Calculated properties

gallium aluminum phosphide (Ga3AlP4) [P-43m], P-on-Al antisite (P_Al) by HSE => emission width at 300 K (hole capture at charge +1) 0.31 eV
In3Ti2S8 [Imm2] by r²SCAN => net moment 0.00 μB/atom
Sr3ZnV12O32 [Cm] by HSE => density 3.65 g/cm³, energy above competing phases 19 meV/atom
cesium potassium iridium oxide (Cs2KIrO6) [Fm-3m] by r²SCAN => nearest neighbours (Ir–O) 1.84 Å, nearest neighbours (K–O) 2.65 Å, nearest neighbours (Cs–O) 3.20 Å
kesterite CZTSe, +0.5% equibiaxial strain in (100) by r²SCAN => lowest optical phonon at the zone centre (negative if imaginary) 61.38 cm⁻¹
magnesium cobalt germanide (Mg2Co2Ge) [P4/mbm], In at the Ge position (In_Ge), doped with 25% indium by PBEsol+DMFT => largest lasting moment of a d shell in the paramagnet 0.208 μB, largest instantaneous moment of a d shell 1.357 μB
RbFeO2 (rubidium ferrite) [Cc] by r2SCAN+U => calculated band gap 3.62 eV
intermetallic Y3PdCu2Al3 [P-62m] by r²SCAN => width of hyperbolic range 0.00 eV, mean interband ε2 from 800 to 2500 nm 27
Cs3Ba(AsO4)2 [C2/m] by r²SCAN => hole mass (at 6° from the normal to the bc plane) 7.8 m_e, hole mass (at 6° from c) 19 m_e, hole mass (along b) 21 m_e
intermetallic AuCu14Zn [Amm2], neutral N in an interstitial position (N_i), 48 atoms per supercell by GGA-PBEsol => density of states within about 0.4 eV of the Fermi level 0.294 states/eV per atom
orthorhombic potassium manganese trifluoride [Pnma] by r2SCAN+U => distance to the next valence band of its spin 0.00 eV
Al2Au2Se3S [P1] by r2SCAN+rVV10 (remark: doubtful: it includes the strain energy of another functional's geometry) => energy of mixing from AuAlS2 and AuAlSe2 in the C2/c structure 8.344 meV/atom